Computed values

## In$_2$Ba$_2$Te$_3$ in R$\bar{3}$m
r2SCAN+rVV10 results
unit-cell volume (hexagonal axes, Z = 3): 799.3 Å³

## C$_5$H$_5$ClIN in P2$_1$/m
HSE06+D3 results
unit cell volume: 376.8 Å³
number of atoms in the cell: 26

## Mo$_3$Li$_2$S$_4$ in P1
r2SCAN+rVV10 results
conventional cell volume: 292.5 Å³
number of atoms in the cell: 18
volume per atom: 16.25 Å³

## AgCu$_7$ in Fm$\bar{3}$m
GFN1-xTB (tight binding) results
unit cell volume (Z = 4): 466.1 Å³

## Fe7Co4Ni3 in P4/mmm
DFT (PBEsol) results
cell volume V: 154.0 Å³
number of atoms in the cell: 14
volume per atom: 11.00 Å³

## Pb$_3$Eu in Pm$\bar{3}$m
DFT (PBEsol) results
remark: not the ground state
cell volume (4 atoms): 114.1 Å³
volume per atom: 28.51 Å³

## GaIn$_2$Sb$_3$ in Cm
DFT (PBE) results
unit cell volume (24 atoms): 822.3 Å³

## Fe$_2$Co$_2$Sr$_5$O$_{11}$ in I4/mmm
r2SCAN+U results
unit-cell volume: 532.8 Å³
number of atoms in the cell: 40
volume per atom: 13.32 Å³

## Hg$_2$Mg in Pnma
r2SCAN meta-GGA results
unit cell volume (Z = 4): 262.3 Å³

## Zr3B4N in R-3m
r2SCAN meta-GGA results
volume of the conventional unit cell (hexagonal axes, Z = 3): 258.0 Å³

## CaAuAs in P63mc
MS-B86bl results
remark: doubtful
unit cell volume (6 atoms): 137.2 Å³

## Sn$_5$Zr$_3$O$_{16}$ in Cmmm
r2SCAN meta-GGA results
cell volume: 595.7 Å³
number of atoms in the cell: 48

## Zr6Mn7 in R-3m
DFT (PBEsol) results
unit cell volume (hexagonal axes): 592.0 Å³
number of atoms in the cell: 39
volume per atom: 15.18 Å³

## CsCl-type CaHg in Pm-3m
PBE+D3 results
cell volume: 52.73 Å³
number of atoms in the cell: 2

## SnRb$_2$O$_3$ in Cmcm
r2SCAN+rVV10 results
volume of the conventional unit cell: 450.5 Å³
number of atoms in the cell: 24

## YOBr in Pmmn
r2SCAN meta-GGA results
volume of the conventional unit cell (6 atoms): 148.1 Å³